r²SCAN predicts that cuprite red copper oxide (+1.5% equibiaxial strain in (001), other strain components zero) has a calculated smallest direct gap of 0.729 eV. When unstrained Cu2O (cuprite, Pn-3m) is measured, the band gap is 2.1 eV.

HSE06@PBE gives GaAl2Sb3 (P3m1) (+2.4% uniaxial strain along [0001]) a calculated smallest direct gap of 0.897 eV.